DFT results

crystal  space group  system  functional  remark  result
Sr(10-10)/hexagonal GaN(10-10) interface  -  -  r2SCAN+rVV10  -  shortest interatomic distance across the interface 2.42 Å; dipole potential step across the interface -1.84 eV
CsZr2Cl7  P21/m  -  r2SCAN+rVV10  -  principal component of the electric field gradient at the cesium site 1.80 ×10²¹ V/m²; asymmetry parameter η of the Cs EFG tensor 0.89; absolute value of the nuclear quadrupole coupling constant of cesium 0.149 MHz; highest zero-field quadrupole resonance frequency of the Cs nuclei 0.029 MHz; principal component of the electric field gradient at the zirconium site 7.42 ×10²¹ V/m²; asymmetry parameter η of the Zr EFG tensor 0.49
OsTe2  Pnnm  Os vacancy  r2SCAN with HSE06 band edges  further charges may be stable  trap level Et − Ev (0/1−) 0.49 eV; trap depth Ec − Et (0/1−) 0.64 eV; trap level Et − Ev (1−/2−) 0.69 eV; trap depth Ec − Et (1−/2−) 0.43 eV
Sc4RuIr2  R-3m  -  r2SCAN meta-GGA  -  absorptive part of the interband relative permittivity at 3 eV 15; absorptive part of the interband relative permittivity at 5 eV 13
Lu2Au  Pnma  -  r2SCAN meta-GGA  -  absorptive part of the interband relative permittivity at 0.5 eV 46; absorptive part of the interband relative permittivity at 0.75 eV 31; absorptive part of the interband relative permittivity at 1 eV 24; absorptive part of the interband relative permittivity at 1.25 eV 27; absorptive part of the interband relative permittivity at 1.5 eV 22; absorptive part of the interband relative permittivity at 2 eV 19
GdAsO4  I41/amd  -  GGA-PBEsol  -  wavenumber of the lowest-lying optical phonon at the Brillouin zone centre (negative if imaginary) 82.60 cm^-1
InGeSe3  P-31m  -  GW (G0W0@r2SCAN)  -  calculated band gap 1.59 eV
Cu6TaVSe8  P-4m2  -  r2SCAN meta-GGA  signs depend on the cell's orientation  piezoelectric constant e15 -0.12 C/m2; piezoelectric constant e31 -0.12 C/m2